We ran r2SCAN shifted to the HSE06 gap with spin–orbit coupling on Bi<sub>2</sub>Se<sub>2</sub>ICl (P3m1) and found that its n(0) is 3.22, its optical permittivity ε<sub>opt</sub> is 10.4, its index of refraction at 589 nm is 3.58, its birefringence in the long-wavelength limit is 0.401, its birefringence (λ = 589 nm) is 0.312 and its photon energy at which the direct absorption coefficient reaches 1 μm⁻¹ is 0.93 eV. When V<sub>2</sub>Se<sub>2</sub>BrCl (Pm) is calculated with optB88-vdW, the total magnetic moment per atom is 0.67 Bohr magnetons per atom. When Cu<sub>2</sub>SiO<sub>3</sub> (Cmc2<sub>1</sub>) (+0.8% equibiaxial strain in (100)) is calculated with rVV10, the theoretical bandgap is 1.13 eV. When Hf2GaAl (P21/m) is calculated with r²SCAN, the density of states at the Fermi energy is 0.52 per eV per atom. When KAg<sub>2</sub>PS<sub>4</sub> (I-42m) is calculated with r²SCAN, the band center ε_3p − E<sub>VBM</sub> of occupied S states is -3.43 eV. When Sr<sub>3</sub>CaPd (Cm) is calculated with r²SCAN, the shear modulus G is 9.2 GPa, the elastic modulus is 23.4 GPa, the negative ratio of transverse to axial strain is 0.28, the crystal density is 3.33 g cm⁻³, the bulk modulus B is 16.6 GPa and the universal anisotropy index A^U is 1.3. When MgBeSiB<sub>5</sub> (P2<sub>1</sub>/c) is calculated with r²SCAN, the crystal density is 2.50 g cm⁻³ and the cohesive energy is 5.21 eV atom⁻¹. When Ba<sub>2</sub>AlAsO<sub>6</sub> (Fm-3m) is calculated with PBEsol, the bulk modulus B<sub>0</sub> is 166 GPa. We ran r²SCAN on Cu<sub>2</sub>Al (I4/mmm) and found that its energy width ΔE of the hyperbolic window is 0.00 eV and its mean imaginary dielectric constant ε₂ due to interband transitions at wavelengths of 800 to 2500 nm is 27. When Rb<sub>2</sub>CrO<sub>3</sub> (Cmce) is calculated with Meep, on r2SCAN with the gap of HSE06, the WGP ER (λ = 365 nm) is 0.7 dB and the transmittance of the wire-grid polariser at a wavelength of 365 nm is 93 %. We ran r²SCAN on Ta3Co2Au3 (P2/m) (remark: the magnetic order is undecided) and found that its maximum atomic magnetic moment μ<sub>max</sub> is 1.74 Bohr magnetons, its magnetization is 0.19 T, its absolute value of the spin polarization at E<sub>F</sub> is 11 % and its energy change from FM to the most stable non-FM ordering is -20 meV per magnetic atom. We ran r2SCAN with HSE06 band edges on hydrogen at an interstitial site in chalcopyrite GaAs<sub>0.5</sub>P<sub>0.5</sub> and found that its trap level E<sub>t</sub> − E<sub>v</sub> (+/-) is 1.04 eV and its trap depth E<sub>c</sub> − E<sub>t</sub> (+/-) is 1.02 eV. We ran GW (G₀W₀@r2SCAN) on YZr<sub>4</sub>O<sub>9</sub> (P1) and found that its energy separation between the spin-up and spin-down valence band maxima is 4.45 eV, its energy separation between the spin-up and spin-down conduction band minima is 0.00 eV, its QP renormalization factor Z<sub>VBM</sub> is 0.73 and its quasiparticle weight at the conduction band minimum is 0.76. We ran r2SCAN+U on CaBiCrO<sub>5</sub> (P2<sub>1</sub>/c) and found that its bulk modulus B<sub>0</sub> is 56 GPa. We ran r²SCAN on SrNi2In (Pmma) and found that its mean atomic volume is 19.9 A^3/atom. We ran r²SCAN on Mg<sub>6</sub>Ag<sub>10</sub>In (P-31m) and found that its volume-normalized absorption cross section of a small nanosphere in water (400–700 nm) is 15 μm²/μm³ and its volume-normalized absorption cross section of a small nanosphere in water (700–1350 nm) is 2.1 μm²/μm³.